With PBEsol+DMFT, we obtain for Cu₅Co₃ in Fmmm, No. 69 a Sommerfeld coefficient of 130.08 mJ/(mol K²). With r²SCAN+U+rVV10, we obtain for MnAgI₄ in I4̄, No. 82 a hull distance of 104 meV per atom, a DOS at the Fermi level of 0.68 per eV per atom, a bare Sommerfeld coefficient of 9.66 mJ/(mol K²), a mass density of 5.09 g/cm^3 and a formation energy per atom including spin-orbit coupling of -0.411 eV/atom. With r2SCAN meta-GGA, we obtain for Al₂Ir₂Co₃Ti in P4̄m2, No. 115 a hull distance of 83 meV per atom, an E_coh of 5.66 eV/atom, a DOS at the Fermi level of 0.28 per eV per atom, a bare Sommerfeld coefficient of 5.36 mJ/(mol K²), a mass density of 10.62 g/cm^3 and a formation energy per atom including spin-orbit coupling of -0.618 eV/atom. Calculations on Mg₄P₆N₁₂Te in R3m, No. 160 with first-order quasi-harmonic phonons in HSE06 (with r²SCAN's k-mesh correction) yield a HSE06 bulk modulus (Reuss average) at 300 K of 134.3 GPa, a mean linear thermal expansion coefficient from 300 to 1000 K calculated with HSE06 of 4.0 ppm/K, a HSE06 direction-averaged linear CTE at 300 K of 2.4 ppm/K, a mode-averaged Gruneisen parameter ⟨γ⟩ from HSE06 at T = 300 K of 0.53, a HSE06 isobaric heat capacity at 300 K of 340 J/(mol K) and a HSE06 thermal pressure coefficient at 300 K of 0.99 MPa/K. Calculations on TiMoSi3C5 in P3m1 with PBEsol+DMFT yield a Sommerfeld coefficient of 7.17 mJ/(mol K²). Calculations on Cd2Ge2Sb3N in C2 with r²SCAN, harmonic, at constant volume yield an isochoric heat capacity at 298 K from r2SCAN harmonic lattice dynamics of 184.0 J/(mol K). Calculations on V₃NbC₂P₂ in P3m1, No. 156 with r2SCAN meta-GGA yield a hull distance of 37 meV per atom, an E_coh of 6.09 eV/atom, a DOS at the Fermi level of 0.39 per eV per atom, a bare Sommerfeld coefficient of 7.44 mJ/(mol K²) and a mass density of 5.89 g/cm^3. With r²SCAN+rVV10, we obtain for CdS in P6₃mc, No. 186 a heat capacity at constant volume (50 K) of 17.6 J/(mol K), a heat capacity at constant volume (100 K) of 30.0 J/(mol K), a heat capacity at constant volume (200 K) of 42.4 J/(mol K), a heat capacity at constant volume (298 K) of 46.2 J/(mol K), a heat capacity at constant volume (600 K) of 49.0 J/(mol K) and a heat capacity at constant volume (1000 K) of 49.6 J/(mol K). Experimentally, CdS (greenockite, P63mc) has a heat capacity of 47.29 J/(mol K) (298 K).